{"compound": "Ge5Si", "space_group": "I-4m2", "method": "LDA", "cell volume V (12 atoms) [Å³]": 262.1}
{"compound": "BaIn2TeSe3", "space_group": "C2, No. 5", "method": "rev-vdW-DF2", "cell volume V (14 atoms) [Å³]": 472.8}
{"compound": "Ag13In3", "space_group": "Amm2, No. 38", "method": "r2SCAN", "cell volume V [Å³]": 580.2, "number of formula units Z": 2}
{"compound": "NbOs3", "space_group": "Pm-3m, No. 221", "method": "N12", "cell volume V (4 atoms) [Å³]": 58.55, "volume per atom [Å³]": 14.64}
{"compound": "Ta4PTe4", "space_group": "Pbam, No. 55", "method": "r²SCAN+rVV10", "cell volume V [Å³]": 934.9, "number of formula units Z": 4}
{"compound": "Bi2Se3", "space_group": "P21/m, No. 11", "method": "PET-OMat-S+D3(BJ) (machine-learned potential)", "cell volume V [Å³]": 297.1, "number of atoms in the cell": 10, "volume per atom [Å³]": 29.71}
{"compound": "LaPt2Si2", "space_group": "I4/mmm, No. 139", "method": "PBE", "cell volume V (Z = 2) [Å³]": 186.2, "volume per atom [Å³]": 18.62}
{"compound": "SrCuScS3", "space_group": "P21/m, No. 11", "method": "HSEsol", "cell volume V [Å³]": 242.2, "number of atoms in the cell": 12}
{"compound": "LiNbO3-type MgTiO3", "space_group": "R3c, No. 161", "method": "r2SCAN", "cell volume V (hexagonal axes) [Å³]": 305.8, "number of formula units Z": 6, "volume per atom [Å³]": 10.19}
{"compound": "SnGe4SeTe4", "space_group": "Cm, No. 8", "method": "PET-OMAD-S (machine-learned potential)", "cell volume V (20 atoms) [Å³]": 524.7, "volume per atom [Å³]": 26.24}
{"compound": "SrPb3S4", "space_group": "R-3m, No. 166", "method": "LDA", "cell volume V (hexagonal axes) [Å³]": 615.0, "number of atoms in the cell": 24}
{"compound": "Sn3Si4C5Ge2", "space_group": "Cm", "method": "MACE-MPA-0 (machine-learned potential)", "cell volume V [Å³]": 438.3, "number of formula units Z": 2}
{"compound": "InGa2PAs2", "space_group": "I-4m2, No. 119", "method": "PET-OMat-S (machine-learned potential)", "cell volume V [Å³]": 295.2, "number of atoms in the cell": 12}
{"compound": "CuAl3", "space_group": "P-3m1", "method": "PBE", "cell volume V (Z = 1) [Å³]": 60.60}
{"compound": "NaReSiO6", "space_group": "I-4, No. 82", "method": "r2SCAN", "cell volume V (Z = 2) [Å³]": 186.7}
{"compound": "cubic SrTiO3", "space_group": "Pm-3m, No. 221", "method": "MACE-MPA-0 (machine-learned potential)", "cell volume V [Å³]": 61.31, "number of atoms in the cell": 5}
{"compound": "LiSi", "space_group": "Immm, No. 71", "method": "CHGNet 0.3.0 (machine-learned potential)", "cell volume V [Å³]": 160.9, "number of atoms in the cell": 8}
{"compound": "ordered Ta0.25Nb0.75", "space_group": "Pm-3n, No. 223", "method": "PW91", "cell volume V (8 atoms) [Å³]": 149.0}
{"compound": "KTiBr5", "space_group": "R32, No. 155", "method": "r²SCAN+rVV10", "cell volume V (hexagonal axes, Z = 3) [Å³]": 652.1, "volume per atom [Å³]": 31.05}
{"compound": "Ca2P", "space_group": "Pnnm", "method": "r2SCAN", "cell volume V [Å³]": 192.7, "number of atoms in the cell": 6, "volume per atom [Å³]": 32.12}
{"compound": "Rb3La2CeTe6", "space_group": "C2/m, No. 12", "method": "r²SCAN+rVV10", "cell volume V [Å³]": 965.0, "number of atoms in the cell": 24}
{"compound": "Cd2HgSe3", "space_group": "I4/mmm, No. 139", "method": "LDA", "cell volume V [Å³]": 263.1, "number of formula units Z": 2}
{"compound": "CsRbH2", "space_group": "P4/mmm, No. 123", "method": "r²SCAN+rVV10", "cell volume V [Å³]": 97.68, "number of formula units Z": 1}
{"compound": "L10 FeNi", "space_group": "P4/mmm", "method": "LAK", "cell volume V (Z = 1) [Å³]": 23.74}
{"compound": "Sn3S2Se4", "space_group": "R3, No. 146", "method": "PET-MAD-S 1.6+D3(BJ) (machine-learned potential)", "cell volume V (hexagonal axes, 27 atoms) [Å³]": 674.4, "volume per atom [Å³]": 24.98}
{"compound": "NaLi(NO3)2", "space_group": "C2/c, No. 15", "method": "r2SCAN", "cell volume V [Å³]": 447.6, "number of formula units Z": 4, "volume per atom [Å³]": 11.19}
{"compound": "SrHfO3", "space_group": "R-3c, No. 167", "method": "MACE-MPA-0 (machine-learned potential)", "cell volume V (hexagonal axes) [Å³]": 418.6, "number of formula units Z": 6, "volume per atom [Å³]": 13.95}
{"compound": "Ca5Au2O8", "space_group": "I4/mmm", "method": "WC", "cell volume V [Å³]": 392.1, "number of formula units Z": 2}
{"compound": "Li2HgSiS3Se", "space_group": "Cm, No. 8", "method": "r2SCAN", "cell volume V [Å³]": 342.6, "number of atoms in the cell": 16}
{"compound": "TaAg", "space_group": "P4/mmm, No. 123", "method": "PBEsol", "cell volume V (2 atoms) [Å³]": 33.72}
{"compound": "Ta2ON2", "space_group": "Pca21, No. 29", "method": "r2SCAN", "cell volume V [Å³]": 227.4, "number of atoms in the cell": 20}
{"compound": "Ba2Bi2O2TeS2", "space_group": "C2/m, No. 12", "method": "HSE12s", "cell volume V [Å³]": 495.6, "number of atoms in the cell": 18}